First-principles data

We ran DFT (PBEsol) on InGa₂Al₃As₆ [Pm] and found that its unit cell volume (Z = 1) is 283.2 Å³.
When AlPdAu6 [I4/mmm] is calculated with DFT (PBEsol), the unit cell volume (Z = 2) is 261.3 Å³.
When Sc₃GaAl₂N₆ [P3m1] is calculated with hybrid DFT (HSE06), the unit cell volume (Z = 1) is 149.9 Å³.
When Na₄AuBiS₄ [C2/m] is calculated with PET-MAD-S 1.6 (machine-learned potential), the unit cell volume is 489.3 Å³ and the number of atoms in the cell is 20.
When SiSn [Cm] is calculated with PET-OMat-S (machine-learned potential), the unit cell volume is 443.0 Å³ and the number of formula units Z is 8.
When Sc₂BiS [R3m] is calculated with DFT (r2SCAN), the unit cell volume (hexagonal axes) is 261.7 Å³, the number of atoms in the cell is 12 and the volume per atom is 21.81 Å³.
When GaAlSb₂ [I4̄2d] is calculated with HSEsol, the unit cell volume is 454.4 Å³ and the number of formula units Z is 4.
When ZnGeSn₂O₆ [R3] is calculated with DFT (PBEsol), the unit cell volume (hexagonal axes, Z = 3) is 360.7 Å³ and the volume per atom is 12.02 Å³.